First-principles data

| Compound | Symmetry | System | Theory | 50% thermal conductivity accumulation frequency [cm^-1] | 90% thermal conductivity accumulation frequency [cm^-1] |
|---|---|---|---|---|---|
| Mg14CoVO16 | P4/mmm | at 600 K | r²SCAN+U | 100 | 325 |
| RhS$_8$Sb$_3$ | R-3m | absolute temperature 600 K | r²SCAN+rVV10 | 45 | 116 |
| S$_2$Se$_2$Sn$_3$ | C2/m | absolute temperature 600 K | r²SCAN+rVV10 | 35 | 133 |
| GaSe$_2$ | P-1 | absolute temperature 600 K | r²SCAN+rVV10 | 42 | 103 |
| AsK$_3$Se$_3$ | P2$_1$3 | absolute temperature 300 K | r²SCAN+rVV10 | 21 | 80 |
| Ba$_2$HfO$_6$Sn | Fm-3m | absolute temperature 600 K | r2SCAN | 85 | 293 |
| As$_2$K$_2$S$_6$Sn | P-3 | absolute temperature 300 K | r²SCAN+rVV10 | 39 | 107 |
| CoAl4B2O10 | P21/c | at 600 K | r²SCAN+U | 117 | 365 |